{"formula": "CaY2H4O2", "sg": "I4/mmm", "xc": "r²SCAN", "mean electron mass [electron masses]": 1.17}
{"formula": "Bi3O2S2Cl", "sg": "P4/nmm, no. 129", "xc": "r2SCAN+rVV10", "mean electron mass [electron masses]": 0.25}
{"formula": "AlIn2P2As", "sg": "I-4m2, no. 119", "xc": "GGA-PBE", "mean electron mass [electron masses]": 0.07}
{"formula": "hexagonal La2O2S", "case": "under 16 GPa", "xc": "LDA (VWN)", "remark": "doubtful", "mean electron mass [electron masses]": 0.90}
{"formula": "YScInN3", "sg": "I4mm, no. 107", "xc": "GGA-PBE", "mean electron mass [electron masses]": 0.30}
{"formula": "alpha-quartz SiO2", "sg": "P3221", "xc": "PW91", "mean electron mass [electron masses]": 0.76, "measured": "SiO2 (amorphous): electron mass = 0.5 m_e (film, tunnelling effective mass, thermally grown thin oxide, Fowler-Nordheim tunnelling)"}
{"formula": "Ba2HfZrO6", "sg": "P4/mmm", "case": "at 4.5 GPa", "xc": "LDA", "mean electron mass [electron masses]": 0.46}
{"formula": "NaNSiO", "sg": "R3m, no. 160", "xc": "r²SCAN", "remark": "doubtful: the gap is so narrow that the bands may be inverted", "mean electron mass [electron masses]": 0.18}